First-principles data

r²SCAN predicts that NbPd₆Zn in P4/mmm has a density of states within about 0.2 eV of the Fermi level of 0.397 states/eV per atom.
r2SCAN+D3(BJ) gives S₂Se₄V₂W in Cm a density of states within about 0.2 eV of the Fermi level of 0.423 states/eV per atom.
HSE predicts that AlGaMg₆Pd₂ in Pmm2 has a density of states within about 0.2 eV of the Fermi level of 0.302 states/eV per atom.
r2SCAN+SOC gives CaLi₂Sn₂Y in P3̄m1 a density of states within about 0.2 eV of the Fermi level of 0.416 states/eV per atom.
r²SCAN gives Au₂CaInS₄ in I4̄2m a density of states within about 0.2 eV of the Fermi level of 0.130 states/eV per atom.
HSE predicts that the (001) surface of Cr2Rh3 in I4/mmm (9.1 Å film) has a density of states within about 0.2 eV of the Fermi level of 0.650 states/eV per atom.
EV93 gives GdNiSb₂ in P4/nmm a density of states within about 0.2 eV of the Fermi level of 0.635 states/eV per atom, a spin polarisation near the Fermi level of -11.61 % and a largest spin moment on one atom of 6.765 μB.
mBEEF gives GaHfMgZn in Pmmm (+2.25% (010) biaxial strain, out-of-plane dimension fixed) a density of states within about 0.2 eV of the Fermi level of 0.343 states/eV per atom, a mean Fermi velocity of 6.349 10⁵ m/s, an energy relative to the unstrained cell of 12.53 meV/atom and a mean in-plane stress, positive in tension of 3.975 GPa.
WC gives Ti5Al in Cmmm a density of states within about 0.2 eV of the Fermi level of 1.309 states/eV per atom.
LDA gives Fe₄GaInN₂ in P6̄m2 a density of states within about 0.2 eV of the Fermi level of 0.977 states/eV per atom, a spin polarisation near the Fermi level of -22.61 % and a largest spin moment on one atom of 0.131 μB.
LDA predicts that NiCuAl2 in P4/mmm (-1% biaxial strain in the (001) plane) has a density of states within about 0.2 eV of the Fermi level of 0.218 states/eV per atom, a mean Fermi velocity of 9.171 10⁵ m/s, an energy relative to the unstrained cell of 1.385 meV/atom and a mean in-plane stress, positive in tension of -1.722 GPa.
r²SCAN predicts that C₃SiTaTi in P3m1 has a density of states within about 0.2 eV of the Fermi level of 0.476 states/eV per atom.
r²SCAN gives Co₂CuZr₃ in P4/mmm ((001) biaxial strain, ε = +1%) a density of states within about 0.2 eV of the Fermi level of 0.887 states/eV per atom, an energy relative to the unstrained cell of 1.639 meV/atom and a mean in-plane stress, positive in tension of 2.087 GPa.
optPBE-vdW predicts that PtTe₅ in Cmmm (at p = 4.5 GPa) has a density of states within about 0.2 eV of the Fermi level of 0.369 states/eV per atom.
HSE predicts that ordered Ba₀.₅Sr₀.₅ in P6₃/mmc has a density of states within about 0.2 eV of the Fermi level of 1.169 states/eV per atom.
GGA-PBEsol predicts that PtRhTaZn in I4̄m2 has a density of states within about 0.2 eV of the Fermi level of 0.342 states/eV per atom, a mean Fermi velocity of 3.212 10⁵ m/s, a shear modulus (Hill average) of 84.89 GPa, a Young's modulus (Hill average) of 228.4 GPa, an elastic constant C11 of 293.4 GPa and an elastic constant C12 of 229.6 GPa.
GAM gives InGa in Cmcm (remark: doubtful: it relaxed to a cell whose proportions differ from the given one's by over 8%) a density of states within about 0.2 eV of the Fermi level of 0.455 states/eV per atom and a mean Fermi velocity of 11.41 10⁵ m/s.
rev-vdW-DF2 gives a 2D slab of HfTe₆Ti₂ in P3̄1m (layer number N = 1) (remark: doubtful) a density of states within about 0.2 eV of the Fermi level of 0.486 states/eV per atom.
LDA predicts that Fe₃MnTe₄ in P4̄2m has a density of states within about 0.2 eV of the Fermi level of 1.196 states/eV per atom, a spin polarisation near the Fermi level of -30.54 %, a largest spin moment on one atom of 2.038 μB, a magnetocrystalline anisotropy (positive for an easy axis) of 0.065 meV/atom, a magnetocrystalline anisotropy per volume (positive for an easy axis) of 0.500 MJ/m³ and an orbital moment of the most magnetic element of 0.067 μB.
HSE gives SnGe2 in P-3m1 (-0.5% biaxial strain in the (0001) plane) a density of states within about 0.2 eV of the Fermi level of 0.025 states/eV per atom, an energy relative to the unstrained cell of 0.563 meV/atom and a mean in-plane stress, positive in tension of -0.699 GPa.
HSE predicts that Mo₂TaTi in F4̄3m has a density of states within about 0.2 eV of the Fermi level of 0.890 states/eV per atom and a mean Fermi velocity of 6.439 10⁵ m/s.
As measured, Mn3Pt (cubic, Pm-3m) has an ordered moment of 3 μB (for Mn, 77 K). GGA-PBEsol gives Mn₃Pt in Pm3̄n (remark: not the ground state) a density of states within about 0.2 eV of the Fermi level of 1.430 states/eV per atom, a spin polarisation near the Fermi level of 7.38 % and a largest spin moment on one atom of 0.527 μB.
PBEsol+SOC predicts that I₄LiNi in P2/m has a density of states within about 0.2 eV of the Fermi level of 0.648 states/eV per atom, a largest spin moment on one atom of 0.736 μB and a largest orbital moment on one atom, in size of 0.029 μB.
BEEF-vdW predicts that MoS₃SeTi in P3m1 (ε_[112̄0] = +0.75%, uniaxial) has a density of states within about 0.2 eV of the Fermi level of 0.387 states/eV per atom, an energy relative to the unstrained cell of 0.457 meV/atom and a uniaxial stress, positive in tension of 0.995 GPa.
HSE03 predicts that V3B4 in Immm (on the lattice of Ti3B4) has a density of states within about 0.2 eV of the Fermi level of 0.401 states/eV per atom.
LDA predicts that Cu₃Si in P6₃/mmc has a density of states within about 0.2 eV of the Fermi level of 0.259 states/eV per atom.
r²SCAN gives an In₂NTi₆(111) slab in Fm3̄m (film thickness 4.8 Å) a density of states within about 0.2 eV of the Fermi level of 1.815 states/eV per atom.
HSE gives the (10-10) surface of LaIrSn in P-62m (12.9 Å film) a density of states within about 0.2 eV of the Fermi level of 0.597 states/eV per atom.
GGA-PBEsol gives C₂Sc₂V in C2/c a density of states within about 0.2 eV of the Fermi level of 0.564 states/eV per atom.
HSEsol predicts that a film with its surfaces parallel to the (101̄0) planes of Fe₃Ga (~13 Å thick, outermost Fe replaced by Ni) has a density of states within about 0.2 eV of the Fermi level of 0.340 states/eV per atom, a spin polarisation near the Fermi level of -23.34 % and a largest spin moment on one atom of 3.024 μB.
r²SCAN gives AgPd₃ in Pm3̄m a density of states within about 0.2 eV of the Fermi level of 0.992 states/eV per atom.
r²SCAN predicts that Nb₅SSe₃ in Cm has a density of states within about 0.2 eV of the Fermi level of 0.510 states/eV per atom.